Q: What does r2SCAN+rVV10 give for β-PbO?
A: The net magnetic moment per formula unit is 0.00 μB.

Task: estimate the PBEsol+SOC result for TiMnIrRu [P4_2/mmc, No. 131] (remark: another spin order may be lower).
Answer: magnetic moment 3.87 μB per formula unit

Q: What does r2SCAN give for Ta7V12WS38 [P3] (remark: the magnetic order is undecided)?
A: The total magnetic moment is 0.00 μB/formula unit.

Q: What does r2SCAN give for LiB3O5 [C2221]?
A: The magnetic moment per formula unit is 0.00 μB.